First-principles data

compound; symmetry; theory; result
B2S3; Cmc21; MACE-MPA-0 (machine-learned potential); conventional cell volume (20 atoms) 294.1 Å³
CdCa2AsSb; Cmc21; r2SCAN meta-GGA; "unit-cell volume 559.4 Å³; number of atoms in the cell 20"
ZnCuLaMg; Imm2; r2SCAN meta-GGA; volume of the unit cell (8 atoms) 168.8 Å³
Al5CoNb; P4/mmm; DFT (PBEsol); "unit-cell volume 105.7 Å³; number of formula units Z 1; volume per atom 15.10 Å³"
GeSiO4; Pmmm; PET-MAD-S 1.6 (machine-learned potential); "volume of the conventional unit cell 102.8 Å³; number of formula units Z 2; volume per atom 8.563 Å³"
zinc-blende ZnS; F-43m; r2SCANh; "unit-cell volume 156.6 Å³; number of atoms in the cell 8"
Ca2MgS3; Immm; DFT-LDA; "cell volume 240.3 Å³; number of atoms in the cell 12"
NbW3Ta; Fmm2; PET-MAD-S 1.6 (machine-learned potential); "unit cell volume 334.0 Å³; number of atoms in the cell 20"
SiCl4; I-43m; CHGNet 0.3.0+D3(BJ) (machine-learned potential); volume of the conventional unit cell (10 atoms) 308.7 Å³
rock-salt CaSe; -; DFT (PBE); "volume of the conventional unit cell (8 atoms) 211.5 Å³; volume per atom 26.44 Å³"
ReRb2H9; P-62m; r2SCAN meta-GGA; "volume of the unit cell (36 atoms) 490.0 Å³; volume per atom 13.61 Å³"
RbInS2; I-4m2; r2SCAN meta-GGA; "volume of the conventional unit cell 220.9 Å³; number of atoms in the cell 8; volume per atom 27.61 Å³"
Zr2HfS3Te3; Cm; rev-vdW-DF2; "unit-cell volume (18 atoms) 474.5 Å³; volume per atom 26.36 Å³"
Ga2Pd2Ba; I4/mmm; r2SCAN meta-GGA; "unit cell volume 216.7 Å³; number of atoms in the cell 10"
Si3CSn2; P3m1; DFT (PBEsol); "unit cell volume 123.9 Å³; number of atoms in the cell 6"
ZrN; P63/mmc; r2SCAN meta-GGA; "cell volume 48.24 Å³; number of formula units Z 2; volume per atom 12.06 Å³"
SnSiO4; Cc; DFT (PBEsol); "unit cell volume 399.2 Å³; number of formula units Z 4"
Pb4HgZnTe6; P3m1; DFT (PBEsol); "unit cell volume 474.3 Å³; number of formula units Z 1; volume per atom 39.53 Å³"
K5EuMo4O16; P2/m; r2SCAN meta-GGA; "conventional cell volume (26 atoms) 433.7 Å³; volume per atom 16.68 Å³"
millerite (NiS); R3m; MS2; unit-cell volume (hexagonal axes, 18 atoms) 256.3 Å³
Pt2GaB2; R-3; r2SCAN meta-GGA; cell volume (hexagonal axes, 90 atoms) 1135 Å³
orthorhombic CoSe2; -; PET-OMat-S (machine-learned potential); "cell volume (Z = 2) 103.9 Å³; volume per atom 17.31 Å³"
Pb3CdSSeTe2; Cm; HSE06 hybrid DFT; unit cell volume (Z = 2) 509.6 Å³
Sn2ZnCdK4; C2/m; MACE-MPA-0 (machine-learned potential); cell volume (16 atoms) 592.2 Å³
Pd5Y2Si2; P4/mmm; r2SCAN meta-GGA; unit-cell volume (Z = 1) 153.5 Å³
Al2PBi; I-42d; WC; "unit cell volume (Z = 4) 413.5 Å³; volume per atom 25.84 Å³"
Ga3Ge2AsSe3; P21; r2SCANh; "cell volume V 435.6 Å³; number of atoms in the cell 18"
NbC; P-6m2; OFR2; "volume of the unit cell 23.02 Å³; number of atoms in the cell 2"
Al2Sc6O; P-3m1; r2SCAN meta-GGA; volume of the unit cell (Z = 1) 172.0 Å³
BaLaAlO4; P212121; r2SCAN meta-GGA; "unit cell volume 418.3 Å³; number of atoms in the cell 28; volume per atom 14.94 Å³"
Bi2LiRb5; P63/mmc; r2SCAN+rVV10; "cell volume 749.8 Å³; number of formula units Z 2"
AlSiO3; P-31m; r2SCAN meta-GGA; "unit cell volume (Z = 2) 107.4 Å³; volume per atom 10.74 Å³"